Simulation summary

Calculations on tetragonal Au$_8$Cr (I4/mmm, tetragonal) with PBEsol yield a total spin moment of 4.27 μB per formula unit. With LDA, we obtain for orthorhombic Ni$_2$Fe (Cmcm, orthorhombic) a magnetic moment per formula unit of 4.09 μB. With r²SCAN, we obtain for triclinic CsCl$_2$N$_2$O$_6$ (P$\bar{1}$, triclinic) a net magnetic moment per formula unit of 1.00 μB. With r²SCAN, we obtain for Rb2SrBeH6 (P3) a net moment per formula unit of 0.00 μB.